Calculated properties

Q: What does r2SCAN+rVV10 give for C14H14N2NiO5S2 (P-1)?
A: The electron mass (at 26° from [1−10]) is 10 m_e and the electron mass (at 13° from [110]) is 30 m_e.

Task: estimate the HSE06 + spin-orbit coupling result for negative charge carriers (e⁻) in HgC4N2H4Cl2 (C2/m).
Answer: highest power factor over relaxation time (300 K) 5.1 ×10¹⁰ W/(m K² s), highest power factor over relaxation time (600 K) 10 ×10¹⁰ W/(m K² s) and highest power factor over relaxation time (900 K) 13 ×10¹⁰ W/(m K² s)

Task: estimate the HSE06 + spin-orbit coupling result for SbTeSe (C2/m).
Answer: electron effective mass 0.20 electron masses

Task: estimate the r2SCAN with HSE06 band edges result for a native P interstitial (P(i)) in Ca3InP3 (Pnma) (in the growth that favours it most) (remark: further charges may be stable).
Answer: formation energy with Fermi level at valence band top (charge -3) 7.11 eV

Task: estimate the r2SCAN+rVV10 result for BaGaInS4 (P4/nbm).
Answer: electron effective mass 0.42 electron masses

Task: estimate the r²SCAN result for Cu2MgCr4S8 (R-3m).
Answer: energy above hull 20 meV/atom, cohesive energy 4.12 eV/atom and density 4.06 g/cm³

Task: estimate the r²SCAN result for MgAg4 (I4/m).
Answer: shear modulus 30 GPa and Young's modulus 81 GPa

Q: What does HSE06 give for the Al-S pair (AlSi–SSi) in Si?
A: The transition level above valence band (+1/0) is 0.91 eV and the transition level below conduction band (+1/0) is 0.23 eV.